{"compound": "IrSbAs", "space_group": "P21/c", "system": "P dopant on an As site, in the growth that favours it most", "method": "r2SCAN with HSE06 band edges", "formation energy at the VBM for charge state 0 [eV]": 0.11}